First-principles data

TiFe14Ge (Cmmm) | r²SCAN | hull distance: 31 meV atom⁻¹ | cohesive energy per atom: 4.68 eV atom⁻¹ | electronic DOS g(EF): 0.49 per eV per atom | band-structure Sommerfeld coefficient γ_band: 18.6 mJ/(mol K²) | ρ_calc: 7.79 g/cm3
monoclinic Cu1 Sc1 Te2 (P2/m) | r2SCAN+rVV10 | hull distance: 29 meV atom⁻¹ | cohesive energy per atom: 4.23 eV atom⁻¹ | electronic DOS g(EF): 0.011 per eV per atom | band-structure Sommerfeld coefficient γ_band: 0.12 mJ/(mol K²) | ρ_calc: 5.98 g/cm3 | formation energy E_f calculated with spin–orbit coupling (SOC): -0.887 eV atom⁻¹
rhombohedral B2 F8 Hg3 (R-3m) | r2SCAN+rVV10 | hull distance: 77 meV atom⁻¹ | cohesive energy per atom: 3.97 eV atom⁻¹ | electronic DOS g(EF): 0.11 per eV per atom | band-structure Sommerfeld coefficient γ_band: 3.5 mJ/(mol K²) | ρ_calc: 6.52 g/cm3 | formation energy E_f calculated with spin–orbit coupling (SOC): -2.268 eV atom⁻¹
rhombohedral Mn1 Sc1 Zn17 (R3m) | r²SCAN | hull distance: 42 meV atom⁻¹ | cohesive energy per atom: 1.79 eV atom⁻¹ | electronic DOS g(EF): 0.26 per eV per atom | band-structure Sommerfeld coefficient γ_band: 11.8 mJ/(mol K²) | ρ_calc: 7.11 g/cm3
FrNp2F8 (C2/m) | r²SCAN | hull distance: 2 meV atom⁻¹ | electronic DOS g(EF): 0.77 per eV per atom | band-structure Sommerfeld coefficient γ_band: 19.9 mJ/(mol K²) | ρ_calc: 7.57 g/cm3 | formation energy E_f calculated with spin–orbit coupling (SOC): -3.896 eV atom⁻¹
monoclinic Co8 Pt1 Rh2 (C2/m) | r²SCAN | hull distance: 41 meV atom⁻¹ | cohesive energy per atom: 4.96 eV atom⁻¹ | electronic DOS g(EF): 0.77 per eV per atom | band-structure Sommerfeld coefficient γ_band: 20.0 mJ/(mol K²) | ρ_calc: 10.94 g/cm3 | formation energy E_f calculated with spin–orbit coupling (SOC): -0.011 eV atom⁻¹
tetragonal Bi8 Pt3 Sr4 (P-4m2) | r2SCAN+rVV10 | hull distance: 82 meV atom⁻¹ | cohesive energy per atom: 3.72 eV atom⁻¹ | electronic DOS g(EF): 0.53 per eV per atom | band-structure Sommerfeld coefficient γ_band: 18.8 mJ/(mol K²) | ρ_calc: 9.68 g/cm3 | formation energy E_f calculated with spin–orbit coupling (SOC): -0.586 eV atom⁻¹
monoclinic Au4 Pd3 Zr2 (C2/m) | r²SCAN | hull distance: 10 meV atom⁻¹ | cohesive energy per atom: 4.78 eV atom⁻¹ | electronic DOS g(EF): 0.34 per eV per atom | band-structure Sommerfeld coefficient γ_band: 7.29 mJ/(mol K²) | ρ_calc: 13.88 g/cm3 | formation energy E_f calculated with spin–orbit coupling (SOC): -0.646 eV atom⁻¹